Computed values

lanthanum actinium iron oxide LaAc3Fe4O12 (P4/nbm) | r²SCAN+U | formation energy -2.8 eV/atom
CsNaSn2 intermetallic (P21/c), spin polarization neglected | DFT (r2SCAN) | formation energy -0.4 eV/atom
thallic phosphate (TlPO4) (Cmcm) | DFT (r2SCAN) | density 6.31 g/cm³ | energy above competing phases -22 meV/atom | cohesive energy 4.57 eV/atom
sodium radium osmium oxide NaRa2OsO6 (P-3m1) | DFT (r2SCAN) | density 8.40 g/cm³ | energy above competing phases 34 meV/atom | cohesive energy 5.04 eV/atom | states at Fermi level 0.35 per eV per atom
Tl2HgGeSe4 (I-42m) | r²SCAN+rVV10 | lowest optical vibration 27 cm⁻¹ | highest vibration at Γ, with the longitudinal shift 281 cm⁻¹ | frequency of Tl in step with its own copies 46 cm⁻¹
thallium platinum titanium selenide Tl2PtTiSe4 (I4/mcm) | r²SCAN+rVV10 | volume 26 Å³/atom